DFT results

monoclinic FrSc5Se8 [C2/m, #12] was studied in r2SCAN+rVV10, where its average volume per atom equals 25.9 Å^3/atom.
Within r²SCAN, hexagonal Co7Ge4 [P-6m2, #187] is found to have an average volume per atom of 12.2 Å^3/atom.
Within GGA-PBEsol, hexagonal BaHOBr [P63mc, #186] is found to have an average volume per atom of 22.8 Å^3/atom.
trigonal Nb2TiSiC4 [P3m1, #156] (+0.8% uniaxial deformation along [11-20]) was studied in SevenNet-l3i5 (machine-learned potential), where its average volume per atom equals 13.0 Å^3/atom.